Formula	Space group	Functional	Tuned percentage of short-range HF exchange [%]	WF spread Ω for the orbital used to tune the hybrid [Å²]
monoclinic Ba₃V₄O₁₃	C2/c	an optimally tuned hybrid (PBE-based)	22.5	1.11